| Formula | Method | Remark | Result |
|---|---|---|---|
| GeS(100) on top of BeO(10-10) | r2SCAN+rVV10 | - | work per unit area to separate the interface into two free surfaces 0.463 J/m2; minimum interfacial distance 2.80 Å; interface dipole (ID) 0.526 eV |
| Rb2Se(111) on top of CuInS2(103), lattice match 2 | r2SCAN+rVV10 | - | work per unit area to separate the interface into two free surfaces 0.594 J/m2; minimum interfacial distance 2.56 Å; interface dipole (ID) -2.68 eV |
| Rh(111)/CdF2(110) (fluorite structure) interface | r2SCAN+rVV10 | this method failed a lab check: a work of adhesion's change between two substrates | reversible work per unit area to separate the interface into two free surfaces 1.19 J/m2; work of adhesion Wad (at most 2γ_metal) 1.19 J/m2; contact angle 124 deg |
| AgMg(110) on TaN-ended Ta2N(10−11) (ε-Fe2N structure) | r2SCAN+rVV10 | - | reversible work per unit area to separate the interface into two free surfaces 2.07 J/m2; work of adhesion Wad (at most 2γ_metal) 2.07 J/m2; contact angle 25 deg; film–substrate separation 2.09 Å |
| Ir(001) on ZnO(10−10) (wurtzite structure) | r2SCAN+rVV10 | this method failed a lab check: a work of adhesion's change between two substrates | reversible work per unit area to separate the interface into two free surfaces 2.28 J/m2; work of adhesion Wad (at most 2γ_metal) 2.28 J/m2; contact angle 111 deg |
| P21 Te2O5(10-1) on P63/mmc BaAgSb(0001), fit 2 | r2SCAN+rVV10 | - | work per unit area to separate the interface into two free surfaces 1.68 J/m2; minimum interfacial distance 2.52 Å; interface dipole (ID) 4.00 eV |
| YNi2(100) on top of Cu(100), lattice match 2 | r2SCAN+rVV10 | - | work per unit area to separate the interface into two free surfaces 3.53 J/m2; minimum interfacial distance 2.44 Å; ΔΦ (YNi2 relative to Cu) -0.568 eV |
| P63/mmc InGaO3(0001) on P-3m1 MgI2(0001) | r2SCAN+rVV10 | - | work per unit area to separate the interface into two free surfaces 0.167 J/m2; minimum interfacial distance 3.25 Å; interface dipole (ID) 0.168 eV |
| TiO2(110) [P4_2/mnm] on top of Sr4P2O(110) | r2SCAN+rVV10 | - | work per unit area to separate the interface into two free surfaces 0.902 J/m2; minimum interfacial distance 2.49 Å; interface dipole (ID) 2.79 eV |
| I-43d Cu15Si4(100) on I4/mmm TaNi2(001) | r2SCAN+rVV10 | - | work per unit area to separate the interface into two free surfaces 3.88 J/m2; minimum interfacial distance 2.15 Å; ΔΦ (Cu15Si4 relative to TaNi2) -0.47 eV |
| TaC(100) on top of Ru(10-10), lattice match 3 | r2SCAN+rVV10 | - | work per unit area to separate the interface into two free surfaces 3.78 J/m2; minimum interfacial distance 2.16 Å; ΔΦ (TaC relative to Ru) -1.26 eV |
| CaO(100) on top of tetragonal BaTiO3(110) | r2SCAN+rVV10 | - | work per unit area to separate the interface into two free surfaces 0.685 J/m2; minimum interfacial distance 2.28 Å; interface dipole (ID) -0.500 eV |
| Ag(111) on top of Cr3C(010) | r2SCAN+rVV10 | - | work per unit area to separate the interface into two free surfaces 3.22 J/m2; minimum interfacial distance 2.56 Å; ΔΦ (Ag relative to Cr3C) -0.229 eV |
| TaAs(101) on top of SrBiO3(10-1) | r2SCAN+rVV10 | this method failed a lab check: work of separation | work per unit area to separate the interface into two free surfaces 3.80 J/m2 |
| NaI(100) on top of Cu3AsS4(110) | r2SCAN+rVV10 | - | work per unit area to separate the interface into two free surfaces 0.200 J/m2; minimum interfacial distance 2.81 Å; interface dipole (ID) -0.307 eV |
| R-3m RbErS2(0001) on F-43m GaAs(111)B | r2SCAN+rVV10 | - | work per unit area to separate the interface into two free surfaces 0.606 J/m2; minimum interfacial distance 2.23 Å; interface dipole (ID) -4.89 eV |